Calculated properties

LaZnPO (101) surface (No. 129), top layer La, then ZnO / r²SCAN / La surface-atom displacement along the outward normal, referenced to the slab center: -0.12 Å
Sc3P2 (101) surface (No. 62), top layer Sc, then Sc and ScP2 / r²SCAN / Sc surface-atom displacement along the outward normal, referenced to the slab center: -0.11 Å
InSbS4 (101) surface (No. 74), top layer a half-occupied layer of Sb, then 3 S / r²SCAN / Sb surface-atom displacement along the outward normal, referenced to the slab center: -0.11 Å
Ba2Ge (001) surface (No. 62), top layer Ba, then Ge / r²SCAN / Ba surface-atom displacement along the outward normal, referenced to the slab center: -0.02 Å
half-Heusler MgPdSb (F-43m), (100) surface, ending in half a plane of Pd over MgSb / r²SCAN / Pd surface-atom displacement along the outward normal, referenced to the slab center: -0.34 Å
CoTiWO6 (2-1-14) surface (No. 163), top layer a half-occupied layer of O, then O, a half-occupied layer of O and CoTiW / r²SCAN+U / O surface-atom displacement along the outward normal, referenced to the slab center: 0.52 Å
TaW7 (Im-3m), (100) surface, ending in half a plane of W over TaW3 / r²SCAN / W surface-atom displacement along the outward normal, referenced to the slab center: -0.26 Å
Mg(ClO4)2·2H2O (C2/m), (100) surface, ending in O over O and 2 H / r²SCAN+rVV10 / O surface-atom displacement along the outward normal, referenced to the slab center: -0.33 Å